As1 Bi2 S1 (R-3m, rhombohedral) by GGA-PBEsol -> volume of the conventional unit cell (hexagonal axes) 305.1 Å³, number of atoms in the cell 12
Sc-Al compound Sc2Al (P63/mmc, hexagonal) by vdW-DF3-opt2 -> volume of the conventional unit cell (6 atoms) 124.9 Å³
copper iron selenide (CuFeSe2) (P-42m, tetragonal) by PBE+D3 (remark: D3 may have made this false) -> volume of the conventional unit cell (8 atoms) 157.6 Å³
Ag2 Al1 Ga1 Se6 Zn2 (P1, triclinic) by r²SCAN -> volume of the conventional unit cell 289.2 Å³, number of formula units Z 1, volume per atom 24.10 Å³
Cu2 Se2 Si1 Te2 Zn1 (C2, monoclinic) by HSE -> volume of the conventional unit cell (Z = 2) 387.7 Å³, volume per atom 24.23 Å³
Rb2GaAlF6 (rubidium gallium aluminum fluoride) (Fm-3m, cubic) by r²SCAN -> volume of the conventional unit cell 642.0 Å³, number of formula units Z 4
CsAlSiO4 (C2) by LDA -> volume of the conventional unit cell 428.8 Å³, number of formula units Z 4, volume per atom 15.31 Å³
MgHg4Se5 (magnesium mercury selenide) (I-4m2, tetragonal) by GGA-PBEsol -> volume of the conventional unit cell 568.4 Å³, number of formula units Z 2, volume per atom 28.42 Å³
RhRu7 (Fm-3m) by SevenNet-0 (machine-learned potential) -> volume of the conventional unit cell 446.7 Å³, number of formula units Z 4
Ba24Sr11VO36 (barium strontium vanadium oxide) (P1, triclinic) by r²SCAN -> volume of the conventional unit cell 1422 Å³, number of formula units Z 1
Fe2O3 (R-3m) by r²SCAN+U -> volume of the conventional unit cell (hexagonal axes, 120 atoms) 1314 Å³
Sr2WO4 (strontium tungsten oxide) (Fmmm, orthorhombic) by TM -> volume of the conventional unit cell (Z = 4) 398.4 Å³
Cl1 O4 Tl1 (F-43m, cubic) by r²SCAN -> volume of the conventional unit cell 435.5 Å³, number of atoms in the cell 24
Y6Ir17 (P-6m2) by r²SCAN -> volume of the conventional unit cell (23 atoms) 412.2 Å³
TiRhCo2 (P4/mmm) by GGA-PBEsol -> volume of the conventional unit cell 47.64 Å³, number of formula units Z 1, volume per atom 11.91 Å³
Ta7Pt6 (R-3m) by EAM (force field) -> volume of the conventional unit cell (hexagonal axes, Z = 3) 676.0 Å³, volume per atom 17.33 Å³